Simulation summary

compound & space group & method & result \\
\hline
HfRu$_{2}$Zn & #123 & DFT (r2SCAN) & hull distance 88 meV/atom; E$_{coh}$ 5.51 eV per atom; total DOS at the Fermi energy 0.84 per eV per atom; bare Sommerfeld coefficient 7.88 mJ/(mol K²); density ρ 12.24 g/cm³; ΔE$_{f}$ with SOC -0.408 eV per atom \\
Hf$_{3}$Ni$_{2}$Si$_{3}$ & #63 & DFT (r2SCAN) & entropy of lattice vibrations at 50 K 17.6 J/(mol K); entropy of lattice vibrations at 100 K 66.4 J/(mol K); entropy of lattice vibrations at 200 K 157.6 J/(mol K); entropy of lattice vibrations at 298 K 224.8 J/(mol K); entropy of lattice vibrations at 600 K 356.0 J/(mol K); entropy of lattice vibrations at 1000 K 456.0 J/(mol K) \\